Computed values

| formula | space group | method | remark | result |
|---|---|---|---|---|
| RuLaB4 | Pbam | r2SCAN | - | product of resistivity and electron mean free path along the least favourable axis 51.6 ×10⁻¹⁶ Ω m² |
| LaMg4Al2 | Cmmm | r2SCAN | - | lanthanum 5d occupation number per atom 2.4; occupied La 5d band centre relative to E_F -1.61 eV; lanthanum 4f occupation number per atom 0.1; occupied La 4f band centre relative to E_F -1.10 eV; aluminum 3p occupation number per atom 2.9; occupied Al 3p band centre relative to E_F -2.02 eV |
| GaN(0001) contacted by ZrAl3 | - | r²SCAN with HSE06 band edges | this method failed its lab check | E_c − E_F at the interface 0.49 eV; E_F − E_v at the interface 2.67 eV |
| Sr2Rh3Sn | R-3m | r2SCAN | - | electric field gradient V_zz at Sn -12.1 ×10²¹ V/m²; EFG asymmetry parameter η at the Sn site 0.00 |